DFT results

r2SCAN run on strontium zinc niobate (Sr₃ZnNb₂O₉) in P3̄m1, (101̄1)-oriented surface, half a plane of ZnO₂ termination above SrO finished: half the trace of the mean surface stress tensor (tensile positive) = 0.2 N/m
r2SCAN run on TlBa2PrCu2O7 in P4/mmm, (100) surface, ending in Tl0.5O (out of TlCu2O4) over Ba2PrO3 and, on the other side, ending in Tl0.5Cu2O3 (out of TlCu2O4) over Ba2PrO3 finished: half the trace of the mean surface stress tensor (tensile positive) = 0.9 N/m